Calculated properties

compound	space group	case	theory	remark	result
SnPtS	Pca21, No. 29	electron transport	r2SCAN + SOC	The undoped crystal's own electrons and holes change the coefficient by 10 μV/K or more up to 10¹⁹ per cm³ at 900 K, and the second set's often at heavier doping and lower temperature too. Those values hang on the gap, and on giving electrons and holes the same relaxation time. r2SCAN usually makes a gap too narrow. HSE06 gives these bands a gap of 1.03 eV	thermoelectric power at 900 K and a carrier density of 1e+18 cm⁻³ -300 μV/K; thermoelectric power at 900 K and a carrier density of 1e+19 cm⁻³ -428 μV/K; thermoelectric power at 900 K and a carrier density of 1e+20 cm⁻³ -259 μV/K; thermoelectric power at 900 K and a carrier density of 1e+21 cm⁻³ -122 μV/K
SrGa2(P2O7)2	P-1	electrons	HSE06 + SOC	-	thermoelectric power at 900 K and a carrier density of 1e+18 cm⁻³ -548 μV/K; thermoelectric power at 900 K and a carrier density of 1e+19 cm⁻³ -351 μV/K; thermoelectric power at 900 K and a carrier density of 1e+20 cm⁻³ -167 μV/K
Ba2TiSi2O8	P4bm	holes	r2SCAN + SOC	-	thermoelectric power at 900 K and a carrier density of 1e+18 cm⁻³ 830 μV/K; thermoelectric power at 900 K and a carrier density of 1e+19 cm⁻³ 632 μV/K; thermoelectric power at 900 K and a carrier density of 1e+20 cm⁻³ 434 μV/K; thermoelectric power at 900 K and a carrier density of 1e+21 cm⁻³ 234 μV/K
InAsS	P21/m, No. 11	holes	HSE06 + SOC	-	thermoelectric power at 900 K and a carrier density of 1e+20 cm⁻³ 36 μV/K